At the DFT (r2SCAN) level, the (010) surface of Hf2Ni2Hg [Cmmm] shows an adsorption energy of F by r2SCAN of -2.23 eV.